Computed values

Compound, Symmetry, Case, Theory, Remark, Result
gamma-tantalum oxynitride, -, -, r2SCAN, -, energy above the convex hull 42 meV/atom; cohesive energy 7.33 eV atom⁻¹; D_calc 8.68 g cm⁻³; ΔH_f (incl. SOC) -2.131 eV atom⁻¹
CdGa4As4S, "R3m, no. 160", -, r²SCANh, -, net spin moment 0.00 μ_B/atom
"SrTiO3(100) (Pm-3m) deposited on BaTiO3(110) (P4mm), coincidence cell 3", -, -, r²SCAN+rVV10, -, interfacial work of separation 1.82 J m-2; minimum atom–atom distance between film and substrate 1.86 Å; interface dipole potential step ΔV 0.313 eV
F-43m BeTe(110) on P-4m2 AlInAs2(112) [zincblende (110)], -, -, HSE06, not checked against measurements, valence band step from AlInAs2 to BeTe -0.15 eV; conduction band step from AlInAs2 to BeTe 0.82 eV
rock-salt cobalt(II) oxide, "Fm-3m, no. 225", -, PBEsol+DMFT, -, long-time d-shell moment in the paramagnet (maximum over sites) 2.859 μ_B; maximum instantaneous local moment of a d shell 2.883 μ_B
SnPb5Te6, P-31m, -, PBEsol, -, frequency of the lowest Γ-point optical mode (negative values denote imaginary frequencies) 26.33 cm-1
Ti2RuGe2, "P4/mbm, no. 127", -, r2SCAN, -, titanium 3d density of states at the Fermi energy per eV per titanium atom 0.71; ruthenium 4d density of states at the Fermi energy per eV per ruthenium atom 0.52; germanium 4s density of states at the Fermi energy per eV per germanium atom 0.008; germanium 4p density of states at the Fermi energy per eV per germanium atom 0.058
C10H12INO6S, "P1, no. 1", -, r²SCAN+rVV10, -, hole effective mass m_h* at 19° to the [11−1] axis 12 m₀; hole effective mass m_h* at 15° to the [111] axis 22 m₀
Rb4IrO5, "I4, no. 79", -, r2SCAN, -, average atomic basin volume of rubidium from Bader analysis 25.8 Å^3; average atomic basin volume of iridium from Bader analysis 14.0 Å^3; average atomic basin volume of oxygen from Bader analysis 16.4 Å^3
WAg, "Pm-3m, no. 221", at 3 GPa, MACE-MPA-0 (machine-learned potential), without LO-TO splitting, highest optical phonon frequency at Γ 157 cm-1
Ag8AlSn2, "P-1, no. 2", -, r2SCAN, -, N(E_F) including spin-orbit coupling 0.26 per eV per atom
RuAs4, "P2_1/c, no. 14", -, r²SCAN shifted to the HSE06 gap, -, "calculated absorption edge offset above E_g 0.23 eV; E_onset (direct absorption, α = 10/μm) 1.62 eV; direct optical absorption coefficient α at λ = 589 nm 28 per μm; ideal solar cell efficiency η (thickness L = 0.5 μm, direct absorption) 20.8 %"
junction between InP and InxAl1−xP (x = 0.8125) grown on InP(001), -, -, HSE06 with spin–orbit coupling, -, conduction band step from InP to In0.8125Al0.1875P 0.250 eV; valence band step from In0.8125Al0.1875P to InP 0.041 eV; calculated band gap of InP 1.384 eV; calculated band gap of In0.8125Al0.1875P 1.676 eV
TlZnRhF6, Imma, -, r2SCAN, -, electron effective mass m_e* along the b direction 1.1 m₀; m_e*[100] 14 m₀; electron effective mass m_e* along the c direction 15 m₀
YVN2, "P6_3/mmc, no. 194", -, r²SCAN shifted to the HSE06 gap, -, "n_⊥c (λ = 589 nm) 4.05; n (E ∥ c, λ = 589 nm) 4.46"
Li3Y2PuS6, "C2/m, no. 12", -, r2SCAN, -, calculated E_g^dir 0.97 eV; calculated band gap including spin-orbit coupling 0.82 eV
SrGeNb2O8, "C2/m, no. 12", -, mBEEF, -, E_form -2.77 eV atom⁻¹
Sc5Pt2Au, "Pbam, no. 55", -, r2SCAN, -, reflectance trough wavelength 440 nm; reflectance at the local minimum of the reflection spectrum 35 %
Ba4ONF2, P2/m, -, r2SCAN, -, number of electrons in occupied 5p states per Ba atom 5.9; occupied Ba 5p band center relative to the Fermi level -14.36 eV; number of electrons in occupied 2p states per O atom 5.3; occupied O 2p band center relative to the Fermi level -4.23 eV; number of electrons in occupied 2p states per N atom 4.7; occupied N 2p band center relative to the Fermi level -2.20 eV
bismuth orthoborate, "R-3c, no. 167", -, r2SCAN, -, abs(C_Q) for B 3.00 MHz; maximum boron nuclear quadrupole resonance (NQR) frequency 1.50 MHz; zz component of the O electric-field-gradient tensor in its principal axis system -6.85 ×10²¹ V/m²; O quadrupolar asymmetry parameter η_Q 0.32; abs(C_Q) for O 4.24 MHz; maximum oxygen nuclear quadrupole resonance (NQR) frequency 1.25 MHz
NiRh8, "I4/mmm, no. 139", -, r2SCAN, -, bulk modulus K 272 GPa
Ti3RuTe6, "R-3, no. 148", -, r2SCAN, -, bulk modulus K 56 GPa
MnPdAsO6, "C2/c, no. 15", -, r²SCAN+U, -, DOS effective mass m_d* of the conduction band 1.9 m₀; conduction band effective density of states N_c at room temperature 6.3e+19 cm^-3; energy distance to the next-lowest conduction band with the same spin orientation 0.38 eV; separation between the spin-up and spin-down conduction band minima 1.27 eV; effective hole mass 2.2 m₀; density of states effective mass of holes 2.3 m₀
Y3MgAl8, "P3m1, no. 156", -, r2SCAN, -, width of the hyperbolic frequency range 0.00 eV; mean imaginary part of the interband dielectric function from 800 to 2500 nm 49